When La2Pd3AgAs4 (P-4m2, #115) is calculated with r2SCAN, the abs. cross section per particle volume (small sphere in water, 400–700 nm) is 16 μm²/μm³ and the abs. cross section per particle volume (small sphere in water, 700–1350 nm) is 8.3 μm²/μm³. When BiCu3Ni4O12 (Im-3, #204) is calculated with r2SCAN+U, the abs. cross section per particle volume (small sphere in water, 400–700 nm) is 18 μm²/μm³ and the abs. cross section per particle volume (small sphere in water, 700–1350 nm) is 12 μm²/μm³. We ran r2SCAN on SrPdP (P213, #198) and found that its abs. cross section per particle volume (small sphere in water, 400–700 nm) is 17 μm²/μm³ and its abs. cross section per particle volume (small sphere in water, 700–1350 nm) is 10 μm²/μm³. We ran r2SCAN+rVV10 on CaNbRh (P4/nmm, #129) and found that its abs. cross section per particle volume (small sphere in water, 400–700 nm) is 16 μm²/μm³ and its abs. cross section per particle volume (small sphere in water, 700–1350 nm) is 4.8 μm²/μm³. When HfNiPdSn (F-43m, #216) is calculated with r2SCAN, the abs. cross section per particle volume (small sphere in water, 400–700 nm) is 13 μm²/μm³ and the abs. cross section per particle volume (small sphere in water, 700–1350 nm) is 5.8 μm²/μm³. We ran r2SCAN+rVV10 on AgTe3 (I4/mmm, #139) and found that its abs. cross section per particle volume (small sphere in water, 400–700 nm) is 17 μm²/μm³ and its abs. cross section per particle volume (small sphere in water, 700–1350 nm) is 1.8 μm²/μm³. When Zr4AuGa3 (Pmm2) is calculated with r2SCAN, the abs. cross section per particle volume (small sphere in water, 400–700 nm) is 17 μm²/μm³ and the abs. cross section per particle volume (small sphere in water, 700–1350 nm) is 7.1 μm²/μm³. When La2NiCu3Sb4 (P-4m2) is calculated with r2SCAN, the abs. cross section per particle volume (small sphere in water, 400–700 nm) is 17 μm²/μm³ and the abs. cross section per particle volume (small sphere in water, 700–1350 nm) is 4.8 μm²/μm³. When MoCrGa (I4mm, #107) is calculated with r2SCAN, the abs. cross section per particle volume (small sphere in water, 400–700 nm) is 8.5 μm²/μm³ and the abs. cross section per particle volume (small sphere in water, 700–1350 nm) is 2.8 μm²/μm³. We ran r2SCAN on La5RuAg2 (Pbam) and found that its abs. cross section per particle volume (small sphere in water, 400–700 nm) is 20 μm²/μm³ and its abs. cross section per particle volume (small sphere in water, 700–1350 nm) is 5.3 μm²/μm³. When MnP-type iridium monosilicide (Pnma, #62) is calculated with r2SCAN, the abs. cross section per particle volume (small sphere in water, 400–700 nm) is 6.5 μm²/μm³ and the abs. cross section per particle volume (small sphere in water, 700–1350 nm) is 6.1 μm²/μm³. We ran r2SCAN on ScTi2NbN4 (P2/m, #10) and found that its abs. cross section per particle volume (small sphere in water, 400–700 nm) is 45 μm²/μm³ and its abs. cross section per particle volume (small sphere in water, 700–1350 nm) is 2.0 μm²/μm³. When Ti3Ta2Mo3 (Immm) is calculated with r2SCAN, the abs. cross section per particle volume (small sphere in water, 400–700 nm) is 13 μm²/μm³ and the abs. cross section per particle volume (small sphere in water, 700–1350 nm) is 4.4 μm²/μm³. We ran r2SCAN on Ti4Rh3Pd2 (C2/m, #12) and found that its abs. cross section per particle volume (small sphere in water, 400–700 nm) is 9.7 μm²/μm³ and its abs. cross section per particle volume (small sphere in water, 700–1350 nm) is 4.5 μm²/μm³. We ran r2SCAN on Sc4SbPTe2 (P2/m, #10) and found that its abs. cross section per particle volume (small sphere in water, 400–700 nm) is 13 μm²/μm³ and its abs. cross section per particle volume (small sphere in water, 700–1350 nm) is 7.9 μm²/μm³. We ran r2SCAN on LaScAg2Sn2 (P3m1, #156) and found that its abs. cross section per particle volume (small sphere in water, 400–700 nm) is 16 μm²/μm³ and its abs. cross section per particle volume (small sphere in water, 700–1350 nm) is 3.8 μm²/μm³. We ran r2SCAN on Y8P3NS3 (R-3m, #166) and found that its abs. cross section per particle volume (small sphere in water, 400–700 nm) is 18 μm²/μm³ and its abs. cross section per particle volume (small sphere in water, 700–1350 nm) is 17 μm²/μm³. We ran r2SCAN on CaRhZn4 (Pmma, #51) and found that its abs. cross section per particle volume (small sphere in water, 400–700 nm) is 23 μm²/μm³ and its abs. cross section per particle volume (small sphere in water, 700–1350 nm) is 3.8 μm²/μm³. When Ba2ZnIn3Ga4 (P-4m2, #115) is calculated with r2SCAN, the abs. cross section per particle volume (small sphere in water, 400–700 nm) is 12 μm²/μm³ and the abs. cross section per particle volume (small sphere in water, 700–1350 nm) is 5.5 μm²/μm³. When Hf2ZrTaN (P4/mmm, #123) is calculated with r2SCAN, the abs. cross section per particle volume (small sphere in water, 400–700 nm) is 15 μm²/μm³ and the abs. cross section per particle volume (small sphere in water, 700–1350 nm) is 4.5 μm²/μm³. We ran r2SCAN on Pd4Au3Bi (I4/mmm) and found that its abs. cross section per particle volume (small sphere in water, 400–700 nm) is 20 μm²/μm³ and its abs. cross section per particle volume (small sphere in water, 700–1350 nm) is 4.7 μm²/μm³. When Sn5Te6 (R-3m, #166) is calculated with r2SCAN+rVV10, the abs. cross section per particle volume (small sphere in water, 400–700 nm) is 9.4 μm²/μm³ and the abs. cross section per particle volume (small sphere in water, 700–1350 nm) is 3.4 μm²/μm³. When ordered YMg0.5Zn3.5 (P-4m2, #115) is calculated with r2SCAN, the abs. cross section per particle volume (small sphere in water, 400–700 nm) is 23 μm²/μm³ and the abs. cross section per particle volume (small sphere in water, 700–1350 nm) is 4.6 μm²/μm³. When MgRhAl3 (Pnma, #62) is calculated with r2SCAN, the abs. cross section per particle volume (small sphere in water, 400–700 nm) is 14 μm²/μm³ and the abs. cross section per particle volume (small sphere in water, 700–1350 nm) is 3.5 μm²/μm³.